Computed values

We ran PBEsol on ilmenite-type calcium metastannate (-3% uniaxial strain along [11-20], other dimensions held) and found that its lowest ω_opt(Γ) (< 0 if imaginary) is 153.4 1/cm. When a sheet of Lu₂PbCl₂ in R3̄m, No. 166 (1 layer) is calculated with HSE03, the surface IP is 3.36 eV.